K₂O₄PTl (Imm2, no. 44) | HSE | unit cell volume 283.6 Å³ | number of atoms in the cell 16
GaInN₅Sc₃ (Cm, no. 8) | PET-OMat-S (machine-learned potential) | unit cell volume 230.5 Å³ | number of formula units Z 2
F₂OSe₂Sr₂Zn₂ (I4/mmm, no. 139) | GGA-PBEsol | unit cell volume 305.9 Å³ | number of atoms in the cell 18 | volume per atom 17.00 Å³
rubidium hexafluorohafnate (Fm3̄m, no. 225) | PET-MAD-S 1.6 (machine-learned potential) | unit cell volume (Z = 4) 667.1 Å³ | volume per atom 18.53 Å³